DFT results

When Cs4AgAuO (P21/m) is calculated with r²SCAN, the Vzz(Ag) is -0.52 ×10²¹ V/m², the Ag-site field-gradient asymmetry parameter is 0.65, the Vzz(O) is -0.49 ×10²¹ V/m², the O-site field-gradient asymmetry parameter is 0.26, the magnitude of the O quadrupole coupling constant is 0.301 MHz and the maximum oxygen nuclear quadrupole resonance (NQR) frequency is 0.089 MHz.

When LaIn2Sb (P4/mmm) is calculated with r2SCAN+rVV10, the Vzz(La) is 2.00 ×10²¹ V/m², the La-site field-gradient asymmetry parameter is 0.00, the magnitude of the La quadrupole coupling constant is 9.97 MHz, the maximum lanthanum nuclear quadrupole resonance (NQR) frequency is 2.14 MHz, the Vzz(In) is -12.7 ×10²¹ V/m² and the In-site field-gradient asymmetry parameter is 0.56.

When ScTi2Ir9 (P4/mmm) is calculated with r²SCAN, the Vzz(Sc) is 0.40 ×10²¹ V/m², the Sc-site field-gradient asymmetry parameter is 0.00, the magnitude of the Sc quadrupole coupling constant is 2.14 MHz, the maximum scandium nuclear quadrupole resonance (NQR) frequency is 0.458 MHz, the Vzz(Ti) is -0.18 ×10²¹ V/m² and the Ti-site field-gradient asymmetry parameter is 0.00.

We ran r²SCAN on Ag3RuF7 (Cm) and found that its Vzz(Ru) is 19.0 ×10²¹ V/m², its Ru-site field-gradient asymmetry parameter is 0.24, its magnitude of the Ru quadrupole coupling constant is 211 MHz and its maximum ruthenium nuclear quadrupole resonance (NQR) frequency is 62.6 MHz.

When AcMoO3 (Imma) is calculated with r2SCAN+U, the Vzz(Ac) is -26.4 ×10²¹ V/m², the Ac-site field-gradient asymmetry parameter is 0.87, the Vzz(Mo) is -1.45 ×10²¹ V/m², the Mo-site field-gradient asymmetry parameter is 0.04, the magnitude of the Mo quadrupole coupling constant is 0.770 MHz and the maximum molybdenum nuclear quadrupole resonance (NQR) frequency is 0.231 MHz.

We ran r²SCAN on Zr2AuC (Cmcm) and found that its Vzz(C) is 0.50 ×10²¹ V/m² and its C-site field-gradient asymmetry parameter is 0.28.

We ran r²SCAN on La4PdGa3 (Pmm2) and found that its Vzz(Pd) is -11.8 ×10²¹ V/m², its Pd-site field-gradient asymmetry parameter is 0.48, its magnitude of the Pd quadrupole coupling constant is 189 MHz and its maximum palladium nuclear quadrupole resonance (NQR) frequency is 54.4 MHz.

When FrPtSb (P21/c) is calculated with r2SCAN+rVV10, the Vzz(Fr) is -13.5 ×10²¹ V/m², the Fr-site field-gradient asymmetry parameter is 0.94, the Vzz(Sb) is -15.7 ×10²¹ V/m², the Sb-site field-gradient asymmetry parameter is 0.39, the magnitude of the Sb quadrupole coupling constant is 207 MHz and the maximum antimony nuclear quadrupole resonance (NQR) frequency is 60.2 MHz.